DFT results

At the r2SCAN level, Ca₂N (No. 227) shows a volume of the conventional unit cell of 1105 Å³ and a number of atoms in the cell of 48.
At the r2SCAN level, Li₃VO₄ (No. 13) shows a volume of the conventional unit cell of 133.6 Å³ and a number of formula units Z of 2.
According to PBEsol, MnRuRhSi (No. 216) has a volume of the conventional unit cell (16 atoms) of 203.1 Å³.
At the PBE level, Sb (No. 221) shows a volume of the conventional unit cell of 29.98 Å³ and a number of atoms in the cell of 1.
At the PBE level, Na₃NbO₈ (No. 121) shows a volume of the conventional unit cell (24 atoms) of 313.2 Å³.
According to HSE06+D3, GaSeCl (No. 31) has a volume of the conventional unit cell (6 atoms) of 150.8 Å³.
According to SevenNet-0 (machine-learned potential), TaMnFe₄ (No. 186) has a volume of the conventional unit cell (12 atoms) of 148.1 Å³.
At the PBE level, Rb₄SnO₄ (No. 2) shows a volume of the conventional unit cell (Z = 2) of 426.4 Å³.
At the r2SCAN level, BaCa5As6 (Amm2) shows a volume of the conventional unit cell (Z = 2) of 675.9 Å³.
At the SevenNet-l3i5 (machine-learned potential) level, SrZn₂CO (No. 156) shows a volume of the conventional unit cell of 74.49 Å³ and a number of formula units Z of 1.
According to r2SCAN+rVV10, C₈H₂₄F₆N₇NiP (No. 2) has a volume of the conventional unit cell of 381.6 Å³ and a number of formula units Z of 1.
According to r2SCAN+rVV10, PbSnTe₂ (No. 166) has a volume of the conventional unit cell (hexagonal axes) of 395.6 Å³, a number of atoms in the cell of 12 and a volume per atom of 32.97 Å³.
According to LDA, AlRh2NiC (P4/mmm) has a volume of the conventional unit cell of 58.51 Å³ and a number of atoms in the cell of 5.
At the r2SCANh level, AgGa₂AsSe₂ (No. 119) shows a volume of the conventional unit cell of 289.3 Å³ and a number of formula units Z of 2.
At the SevenNet-l3i5 (machine-learned potential) level, SrZrAs2O8 (C2/m) shows a volume of the conventional unit cell of 380.2 Å³ and a number of atoms in the cell of 24.
According to MS2, Ca₂HfGeO₆ (No. 87) has a volume of the conventional unit cell of 230.4 Å³, a number of atoms in the cell of 20 and a volume per atom of 11.52 Å³.